Calculations on U2TiSe6 (space group C2/m) with r2SCAN+rVV10 yield a Fermi-level density of states g(EF) in the presence of SOC of 0.48 per eV per atom.
With r²SCAN, we obtain for Fe2Pt (space group I41/amd, no. 141) a Fermi-level density of states g(EF) in the presence of SOC of 0.64 per eV per atom and a cohesive energy Ec including the spin-orbit interaction of 5.00 eV/atom.
With r²SCAN, we obtain for Ni2P2Yb (space group I4/mmm, no. 139) a Fermi-level density of states g(EF) in the presence of SOC of 0.80 per eV per atom.
Calculations on Er3Pt4 (space group R-3) with r²SCAN yield a Fermi-level density of states g(EF) in the presence of SOC of 0.35 per eV per atom.
Calculations on Pd2IrS2 (space group Ibam) with r²SCAN yield a Fermi-level density of states g(EF) in the presence of SOC of 0.39 per eV per atom.
With r²SCAN, we obtain for HfRhZn11 (space group C2/m, no. 12) a Fermi-level density of states g(EF) in the presence of SOC of 0.32 per eV per atom and a cohesive energy Ec including the spin-orbit interaction of 2.30 eV/atom.
With r²SCAN, we obtain for Au3Ba6In (space group P21/m, no. 11) a Fermi-level density of states g(EF) in the presence of SOC of 0.75 per eV per atom.
With r²SCAN, we obtain for Ba5Bi3O11 (space group Amm2, no. 38) a Fermi-level density of states g(EF) in the presence of SOC of 0.02 per eV per atom.
Calculations on Ga2PtSc4Zn (space group R-3m, no. 166) with r²SCAN yield a Fermi-level density of states g(EF) in the presence of SOC of 0.41 per eV per atom.
With r²SCAN, we obtain for Ti5Al2Sn (space group I4/mmm) a Fermi-level density of states g(EF) in the presence of SOC of 0.71 per eV per atom.
With r²SCAN, we obtain for La2Pt4P3 (space group I-4m2) a Fermi-level density of states g(EF) in the presence of SOC of 0.27 per eV per atom and a cohesive energy Ec including the spin-orbit interaction of 5.51 eV/atom.
With r2SCAN+rVV10, we obtain for AgSnTe2 (space group R-3m, no. 166) a Fermi-level density of states g(EF) in the presence of SOC of 0.23 per eV per atom.
Calculations on RuSb (space group Pnma, no. 62) with r²SCAN yield a Fermi-level density of states g(EF) in the presence of SOC of 0.94 per eV per atom.
Calculations on GaHf4N2Zn (space group P-6m2, no. 187) with r²SCAN yield a Fermi-level density of states g(EF) in the presence of SOC of 0.29 per eV per atom.
With r2SCAN+rVV10, we obtain for Cu2Te3V (space group P21/m, no. 11) a Fermi-level density of states g(EF) in the presence of SOC of 0.38 per eV per atom.
With r2SCAN+rVV10, we obtain for AgScSe4Sn (space group Imma, no. 74) a Fermi-level density of states g(EF) in the presence of SOC of 0.015 per eV per atom.
With r2SCAN+rVV10, we obtain for PtTe5V (space group Cmcm, no. 63) a Fermi-level density of states g(EF) in the presence of SOC of 0.38 per eV per atom.
With r2SCAN+rVV10, we obtain for Gd5Bi3 (space group Pnma) a Fermi-level density of states g(EF) in the presence of SOC of 0.34 per eV per atom.
With r2SCAN+rVV10, we obtain for GeLa5Te4 (space group I4/m, no. 87) a Fermi-level density of states g(EF) in the presence of SOC of 0.53 per eV per atom.
With r²SCAN, we obtain for Au2GaLaZn (space group I-4m2, no. 119) a Fermi-level density of states g(EF) in the presence of SOC of 0.61 per eV per atom.
With r2SCAN+rVV10, we obtain for S5TeTi3 (space group P3m1, no. 156) a Fermi-level density of states g(EF) in the presence of SOC of 0.25 per eV per atom.
With r²SCAN, we obtain for Pt3W (space group I4/mmm, no. 139) a Fermi-level density of states g(EF) in the presence of SOC of 0.68 per eV per atom and a cohesive energy Ec including the spin-orbit interaction of 5.98 eV/atom.
With r²SCAN, we obtain for Ni4PtTa (space group F-43m, no. 216) a Fermi-level density of states g(EF) in the presence of SOC of 0.59 per eV per atom and a cohesive energy Ec including the spin-orbit interaction of 5.54 eV/atom.
With r²SCAN, we obtain for GaIr5Sc4 (space group P4/mmm, no. 123) a Fermi-level density of states g(EF) in the presence of SOC of 0.20 per eV per atom.